Calculations on YLu5Ru4In2 (I4/mmm) with r2SCAN meta-GGA yield a cell volume (Z = 2) of 495.6 Å³ and a volume per atom of 20.65 Å³.
With PET-MAD-S 1.6 (machine-learned potential), we obtain for K2Sn4Se5S3 (P1, #1) a volume of the conventional unit cell of 448.4 Å³ and a number of formula units Z of 1.
Calculations on Y6ZnGaC2 (Fm-3m) with DFT (PBEsol) yield a cell volume V (40 atoms) of 892.6 Å³.
With DFT (PBEsol), we obtain for SnWS3Se (Ima2) a cell volume V (24 atoms) of 561.5 Å³.
Calculations on La2LiCuSi2 (P-6m2, #187) with HSE06 hybrid DFT yield a volume of the unit cell (Z = 1) of 133.3 Å³ and a volume per atom of 22.22 Å³.
With r2SCAN meta-GGA, we obtain for La3CI6 (P-1, #2) a cell volume (20 atoms) of 948.8 Å³.
Calculations on Ge3C (P-3m1, #164) with TM yield a volume of the conventional unit cell of 134.5 Å³ and a number of atoms in the cell of 8.
Calculations on LiPtF6 (R-3, #148) with DFT (PBE) yield a cell volume (hexagonal axes, 24 atoms) of 317.5 Å³.